DFT results

pyrophanite (MnTiO3) (R-3) by LAK -> cell volume V (hexagonal axes) 331.2 Å³, number of formula units Z 6
Rb2LiAgBr2Cl2 (Pmm2) by PET-OMat-S (machine-learned potential) -> cell volume V (8 atoms) 251.2 Å³, volume per atom 31.39 Å³
Janus SnSSe (P3m1) by MACE-MPA-0+D3(BJ) (machine-learned potential) -> cell volume V 71.98 Å³, number of formula units Z 1, volume per atom 23.99 Å³
Zn (Cmcm) by MACE-MPA-0 (machine-learned potential) -> cell volume V 60.73 Å³, number of atoms in the cell 4
Cu2Sn3Pb (Pn-3m) by HISS -> cell volume V (12 atoms) 274.7 Å³, volume per atom 22.89 Å³
VPO4·2H2O (P2_1/c) by r2SCAN+U -> cell volume V 452.6 Å³, number of atoms in the cell 48, volume per atom 9.430 Å³
Ca4BiS2 (Cmcm) by r2SCAN+rVV10 -> cell volume V (28 atoms) 770.8 Å³
Sn2Cd3S3Se2 (R3m) by PET-OMat-S (machine-learned potential) -> cell volume V (hexagonal axes, 30 atoms) 923.6 Å³
Sn2SSe (P4/mmm) by r2SCAN -> cell volume V 103.8 Å³, number of formula units Z 1
GeBiSb3Te7 (P3m1) by rev-vdW-DF2 -> cell volume V (Z = 1) 384.5 Å³
P4As (I4/mmm) by PBE+rVV10L -> cell volume V 176.4 Å³, number of atoms in the cell 10
CuAu-ordered AgInSe2 (P-4m2) by PET-MAD-S 1.6 (machine-learned potential) -> cell volume V (4 atoms) 111.7 Å³